First-principles data

When H$_6$RbRuY (F-43m, cubic) is calculated with HSE06 hybrid DFT (remark: without LO-TO splitting), the highest zone-center phonon is 1792 cm-1.
We ran r2SCAN+U on F$_{11}$LiMn$_2$Rb$_3$Sc (P4/nmm, tetragonal) and found that its volume is 14.3 Å³/atom.
We ran HSE06 hybrid DFT on a (10-2) slab of B$_4$BaBi$_2$O$_{10}$ (P2$_1$/c, monoclinic) (top layer O, then B, from the bulk band edges) and found that its surface ionization energy is 6.27 eV.
We ran HSE06 hybrid DFT on AuPd (Pm-3m, cubic) and found that its volume is 16.3 Å³/atom.
When antiperovskite BiMg$_3$N is calculated with HSE06+SOC, the undoped carriers of each sign (600 K) is 1e+16 per cm³ and the undoped carriers of each sign (900 K) is 2.7e+17 per cm³.
When CrV2CN2 (Fmmm) is calculated with PET-OMat-S (machine-learned potential), the formation energy is -0.66 eV/atom.
When C8H6AgF6N4P (Fdd2) is calculated with r2SCAN+SOC, the valence spin splitting is 22 meV and the conduction spin splitting is 0.00 meV.
We ran r2SCAN meta-GGA on BaMg2PtGa (I4mm) and found that its mean Bader charge (Ba) is 1.22 e, its mean Bader charge (Mg) is 1.39 e, its mean Bader charge (Pt) is -2.43 e and its mean Bader charge (Ga) is -1.57 e.
We ran r2SCAN with HSE06 band edges on a nitrogen atom occupying an oxygen lattice site in Bi$_4$O$_{11}$Ta$_2$ (P-1, triclinic) (site 2i at 0.09 0.61 0.12, in the growth that favours it most) (remark: further charges may be stable) and found that its formation energy with Fermi level in mid gap is 2.33 eV.
When C$_4$GeHfTi$_2$ (P3m1, trigonal) is calculated with r2SCAN meta-GGA, the lowest optical phonon at the zone centre (negative if imaginary) is 77.70 cm⁻¹, the mean lattice thermal conductivity at 300 K is 38.92 W/(m K), the lattice thermal conductivity across the c axis at 300 K is 52.23 W/(m K) and the mean lattice thermal conductivity at 300 K with a single isotope of each element is 43.63 W/(m K).
Experimentally, CuAlS2 (I-42d) has a band gap of 3.6 eV (direct). When chalcopyrite CuAlS2 (I-42d) is calculated with HSE06 hybrid DFT, the calculated least direct gap is 3.14 eV.
When HoRbS$_2$ (R-3m, rhombohedral) is calculated with r2SCAN+rVV10, the mean Bader charge (Rb) is 0.80 e, the mean Bader charge (Ho) is 1.97 e and the mean Bader charge (S) is -1.39 e.
We ran r2SCAN with HSE06 band edges on a promethium atom occupying a silver lattice site in AgAlF$_6$Zn (P-31c, trigonal) (in the growth that favours it most) (remark: further charges may be stable) and found that its formation energy with Fermi level at valence band top (charge +2) is -0.86 eV and its formation energy with Fermi level at valence band top (charge +1) is 3.01 eV.
In the lab, Mn3O4 (I41/amd) shows a thermal conductivity of 7.23 W/(m K) (ceramic, 310.9 K, bulk density 4.21 g/cm3) and a thermal conductivity of 7.23 W/(m K) (ceramic, 310.9 K, bulk density 4.21 g/cm3, not fully dense). We ran r2SCAN+U on hausmannite (manganese(II,III) oxide) (at 300 K) and found that its lattice thermal conductivity (a) is 16 W/(m K), its lattice thermal conductivity (b) is 16 W/(m K) and its lattice thermal conductivity (c) is 8.4 W/(m K).
We ran r2SCAN+rVV10 on BaLa2S4 (Cmcm) and found that its volume is 29.1 Å³/atom.
When CaNbF7 (P21/m) is calculated with r2SCAN meta-GGA, the rms displacement along one axis at 0 K (Ca) is 0.054 Å, the rms displacement along one axis at 0 K (Nb) is 0.035 Å and the rms displacement along one axis at 0 K (F) is 0.065 Å.
We ran TASK on AlCr$_2$O$_6$Y (R3, rhombohedral) and found that its largest spin moment on one atom is 3.068 μB.
We ran r2SCAN+rVV10 on Rb2Sc2NpSe6 (C2/m) and found that its energy above hull is 0.0 meV/atom, its cohesive energy is 4.65 eV/atom, its density is 4.84 g/cm³ and its formation energy with spin-orbit coupling is -1.809 eV/atom.
We ran r2SCAN shifted to the HSE06 gap on F$_3$FrZn (Pm-3m, cubic) and found that its refractive index at long wavelengths is 1.66, its electronic permittivity is 2.74, its refractive index at 589 nm is 1.67, its Abbe number is 69, its onset of direct absorption at 1 per μm is 5.72 eV and its calculated onset above band gap is 0.22 eV.
We ran r2SCAN meta-GGA on Ga$_3$NiSn$_2$Y$_3$ (P-62m, hexagonal) and found that its formation energy is -0.68 eV/atom.
We ran r2SCAN meta-GGA on CoGeTa (Pnma, orthorhombic) and found that its elastic constant (C44) is 119 GPa, its elastic constant (C55) is 127 GPa and its elastic constant (C66) is 156 GPa.
When VSn4Te10 (P-3m1) (-3% uniaxial strain along [11-20], other dimensions held) is calculated with r2SCAN+D3(BJ) (remark: doubtful: it relaxed to a cell whose proportions differ from the given one's by over 8%), the magnetic moment is 0.10 μB/atom.
We ran r2SCAN+rVV10 on DyP$_2$Se$_6$Tl (P2$_1$, monoclinic) and found that its elastic constant (C44) is 21.6 GPa, its elastic constant (C55) is 13.2 GPa, its elastic constant (C66) is 19.4 GPa, its elastic constant (C15) is 0.5 GPa, its elastic constant (C25) is 2.3 GPa and its elastic constant (C35) is 3.0 GPa.
We ran SevenNet-0 (machine-learned potential) on GaMgPd$_2$ (Fm-3m, cubic) (remark: without LO-TO splitting) and found that its highest zone-center phonon is 225 cm-1.